Calculated properties

Compound  Symmetry  Theory  Lowest optical phonon at the zone centre (negative if imaginary) [cm⁻¹]
calcium zinc oxide CaZn7O8  P3m1  SevenNet-l3i5 (machine-learned potential)  83.39
ordered In0.25Ga0.25Al0.5Sb  P-4m2  DFT-LDA  41.19